Simulation summary

We ran DFT (r2SCAN) on Mg3ZnTe4 (magnesium zinc telluride) in P-43m (remark: doubtful) and found that its unit cell volume (8 atoms) is 259.3 Å³.
When the Nb-W compound Nb4W5 in P-3m1 is calculated with DFT (r2SCAN), the unit-cell volume is 150.4 Å³ and the number of atoms in the cell is 9.
We ran DFT (PBE) on Ti3CO2 in Immm and found that its volume of the conventional unit cell is 120.7 Å³ and its number of formula units Z is 2.
When Zn3MgS2TeSe in Pm is calculated with DFT (PBEsol), the unit cell volume is 183.0 Å³ and the number of atoms in the cell is 8.
We ran r2SCANh on LaGaTe2 in P21/m and found that its volume of the conventional unit cell (8 atoms) is 238.8 Å³ and its volume per atom is 29.85 Å³.
We ran r2SCAN+rVV10 on Ba2SiSe4 in P21/m and found that its conventional cell volume (14 atoms) is 419.7 Å³.
We ran DFT (r2SCAN) on the Co-Mg compound Co2Mg3 in P-3m1 (remark: doubtful) and found that its unit cell volume is 88.75 Å³ and its number of atoms in the cell is 5.
We ran optB88-vdW on SrMgSnSe4 (strontium magnesium tin selenide) in Fdd2 and found that its cell volume (Z = 32) is 6532 Å³ and its volume per atom is 29.16 Å³.
We ran DFT (r2SCAN) on TiAlScBeO6 in Pna21 and found that its cell volume V (Z = 4) is 388.8 Å³.
When the Hf-Nb-Ni compound HfNbNi in Ima2 is calculated with DFT (r2SCAN), the unit cell volume (12 atoms) is 198.2 Å³.
We ran DFT (PBE) on delafossite ScCuO2 in R-3m and found that its unit-cell volume (hexagonal axes, 12 atoms) is 156.2 Å³.
When In in Pm-3m is calculated with rev-vdW-DF2, the unit cell volume is 28.85 Å³ and the number of atoms in the cell is 1.
We ran DFT (r2SCAN) on SrCaSi (strontium calcium silicide) in P-62m and found that its volume of the conventional unit cell (Z = 3) is 273.0 Å³.
When RbBr2F in P4/mmm is calculated with DFT (PBE), the cell volume is 127.3 Å³ and the number of atoms in the cell is 4.
We ran DFT (LDA) on Sr2CaPd3Si6 in C2/m and found that its unit cell volume (24 atoms) is 462.8 Å³.
When the Mg-Pb compound MgPb3 in P-6m2 is calculated with DFT (PBE), the conventional cell volume is 118.8 Å³, the number of formula units Z is 1 and the volume per atom is 29.71 Å³.
When the Ta-Pt-Cu compound Ta2PtCu3 in R-3m is calculated with hybrid DFT (HSE06), the cell volume (hexagonal axes, 18 atoms) is 256.9 Å³.
When ThPtAs (thorium platinum arsenide) in P63/mmc is calculated with DFT (PBE), the volume of the unit cell (6 atoms) is 131.6 Å³.
When Ta9Ti11Ge6C16As2 in R-3m is calculated with DFT (r2SCAN), the cell volume (hexagonal axes) is 1665 Å³ and the number of formula units Z is 3.
We ran DFT (PBEsol) on GaAlP2 in P-4m2 and found that its unit cell volume is 81.19 Å³ and its number of formula units Z is 1.
When ScAlP2 in P3m1 is calculated with PET-OMat-S (machine-learned potential), the unit cell volume (Z = 1) is 94.02 Å³.
We ran DFT (PBEsol) on LaPtGe2 in Cmcm and found that its cell volume V is 330.5 Å³ and its number of atoms in the cell is 16.
We ran DFT (r2SCAN) on the La-Ag-In compound La3AgIn in Cmcm and found that its cell volume (20 atoms) is 631.6 Å³.
We ran r2SCAN+rVV10 on Zn2ZrS4 in Cm and found that its cell volume V is 3165 Å³ and its number of atoms in the cell is 154.